First-principles data

orthorhombic Y₂Cr₃FeCo₂C₂ (Fmmm, orthorhombic) by HSE06 (remark: not the ground state; doubtful: the cell isn't fully relaxed) → formation energy 0.16 eV/atom
trigonal AlSiCN (P3m1, trigonal) by r²SCAN → Debye mean of the sound speeds 7.67 km/s, highest sound speed in any direction 12.04 km/s, lowest sound speed in any direction 6.23 km/s, acoustic impedance of a polycrystal 37.2 MRayl, least lattice thermal conductivity at 300 K by Cahill's model 1.69 W/(m K)
tetragonal intermetallic Sc₄Co₃Pd (P4/mmm, tetragonal) by r²SCAN → field gradient Vzz (Sc) 0.07 ×10²¹ V/m², field gradient's asymmetry (Sc) 0.23, quadrupole coupling size (Sc) 0.383 MHz, highest NQR line (Sc) 0.082 MHz, field gradient Vzz (Pd) 0.91 ×10²¹ V/m², field gradient's asymmetry (Pd) 0.00
orthorhombic intermetallic CoRhNiAg (Cmm2, orthorhombic) by PET-OMat-S (machine-learned potential) → formation energy 0.31 eV/atom
tetragonal Hf₃SiO₈ (I4̄2m, tetragonal), (001) surface, terminated by 2 O over 2 Hf, from the bulk band edges by HSE06 → surface electron affinity 2.55 eV
tetragonal intermetallic Y₂PdPt₂ (P4/mbm, tetragonal) by r²SCAN → resistivity times mean free path along worst axis 21.2 ×10⁻¹⁶ Ω m²
HfS2 on GaS by r2SCAN+rVV10 with HSE06 band edges (remark: this method failed a lab check: barrier for holes) → hole barrier from the lower sheet into the upper 0.049 eV
tetragonal ZrGeO₄ (I4₁/amd, tetragonal), -1% biaxial strain in the (001) plane by PBEsol → lowest optical phonon at the zone centre (negative if imaginary) 81.07 cm⁻¹, mean lattice thermal conductivity at 300 K 12.79 W/(m K), lattice thermal conductivity across the c axis at 300 K 12.33 W/(m K), lattice thermal conductivity along the c axis at 300 K 13.72 W/(m K), mean lattice thermal conductivity at 300 K with a single isotope of each element 12.97 W/(m K)
Li8Ag24Po5 (P-3) by r²SCAN → magnetic moment 0.00 μB/atom
monoclinic Cd₂Zn₂TeS₃ (Cm, monoclinic) by r²SCAN → electron effective mass 0.15 m_e
PdCuAl3 (Cmc21) by r²SCAN → permittivity at 633 nm (ε1) -2.0, permittivity at 633 nm (ε2) 34
La2O2(SeO4) (C2/c) by r²SCAN → electron effective mass 0.76 m_e
orthorhombic CsSr₂PuCl₈ (cesium strontium plutonium chloride) (Pmmm, orthorhombic) by HSE06 → theoretical band gap 3.50 eV
orthorhombic Ba₂YScS₅ (barium yttrium scandium sulfide) (Cmc2₁, orthorhombic), positive charge carriers (holes) by HSE06+SOC → highest power factor over relaxation time (300 K) 3.7 ×10¹⁰ W/(m K² s), highest power factor over relaxation time (600 K) 7.7 ×10¹⁰ W/(m K² s), highest power factor over relaxation time (900 K) 11 ×10¹⁰ W/(m K² s)
MnPd3O6 (Cmmm) by r2SCAN+U → free path beyond which half of the heat is carried at 300 K by the Boltzmann equation in r2SCAN+U 104.1 nm, share of the heat-carrying phonons' scattering that is by four-phonon collisions at 300 K by the Boltzmann equation in r2SCAN+U 5.8 %, rise in the lattice thermal conductivity in r2SCAN+U at 300 K with one isotope of each element 2.76 %
hexagonal intermetallic LaPtZn (P6̄m2, hexagonal) by LAK (remark: doubtful: it includes the strain energy of another functional's geometry) → formation energy -0.98 eV/atom
monoclinic KBeVTe₃ (potassium beryllium vanadium telluride) (P2₁/m, monoclinic) by r2SCAN+rVV10 → mean field temperature 1090 K, Curie Weiss temperature 1090 K, magnon bandwidth 438 meV
orthorhombic Zr₂O (zirconium oxide) (Pnnm, orthorhombic) by r²SCAN → electrons per atom (filled shells, Zr 4d) 2.8, band centre from the Fermi level (filled shells, Zr 4d) -2.05 eV, electrons per atom (filled shells, O 2p) 4.8, band centre from the Fermi level (filled shells, O 2p) -6.96 eV
BaMnAs2O8 (C2/m), (100) surface, 12.1 Å film by r²SCAN (remark: not the ground state) → surface electron affinity 6.06 eV
rhombohedral CsAuTe (cesium gold telluride) (R3̄, rhombohedral) by HSE06 → theoretical least direct gap 2.76 eV, theoretical band gap with spin-orbit coupling 2.33 eV
tetragonal intermetallic Ti₄TaRh₃ (P4/mmm, tetragonal) by BLYP (remark: doubtful: it includes the strain energy of another functional's geometry) → formation energy -0.60 eV/atom
rhombohedral BaSrF₂ (barium strontium fluoride) (R3̄m, rhombohedral), (112̄0) surface, 11.0 Å film by HISS+SOC → work function 2.14 eV
hexagonal NiCl₂ (nickel chloride) (P6₃mc, hexagonal), nanosheet, 1 layer by r2SCAN+rVV10 → cleavage energy 0.23 J/m2
orthorhombic CaTi₂O₅ (calcium titanium oxide) (Pmmn, orthorhombic) by r2SCAN+SOC → valence spin splitting 0.00 meV, valence spin splitting coefficient α 0.00 eV Å, conduction spin splitting 0.00 meV, conduction spin splitting coefficient α 0.00 eV Å
monoclinic Ta₂O₅ (tantalum oxide) (Cm, monoclinic) by r²SCAN → electron effective mass 3.40 m_e
monoclinic SnI₂Br₂ (C2/c, monoclinic), (110) surface by r2SCAN+rVV10 → surface energy 0.12 J/m2
orthorhombic MgZnTe₂ (magnesium zinc telluride) (Pmn2₁, orthorhombic), positive charge carriers (holes) by r2SCAN+SOC → highest power factor over relaxation time (300 K) 6.0 ×10¹⁰ W/(m K² s), highest power factor over relaxation time (600 K) 17 ×10¹⁰ W/(m K² s), highest power factor over relaxation time (900 K) 29 ×10¹⁰ W/(m K² s)
FeC6O4Cl2·3H2O (C2/c) by r2SCAN+U+rVV10 → electron mass (at 17° from c) 3.8 m_e, electron mass (along b) 11 m_e, electron mass (at 17° from the normal to the bc plane) 17 m_e
rhombohedral Sb₆O₈Te (R3̄, rhombohedral) by HSE06 → theoretical least direct gap 2.46 eV, theoretical band gap with spin-orbit coupling 2.35 eV, density 5.48 g/cm³, energy above competing phases 98 meV/atom
β-Li3TaO4 (C2/c), holes by HSE06+SOC → Seebeck coefficient at 600 K (doping 1e+18 per cm³) 838 μV/K, Seebeck coefficient at 600 K (doping 1e+19 per cm³) 639 μV/K, Seebeck coefficient at 600 K (doping 1e+20 per cm³) 442 μV/K, Seebeck coefficient at 600 K (doping 1e+21 per cm³) 249 μV/K
ScAlSi (P-62m) by r²SCAN → interband ε2 (3 eV) 18, interband ε2 (5 eV) 9.2
Ge2SnSSe2 (C2), C2 order with 56% unlike pairs by HSEsol (remark: doubtful: it includes the strain energy of another functional's geometry) → energy relative to the Imm2 order -6.005 meV/atom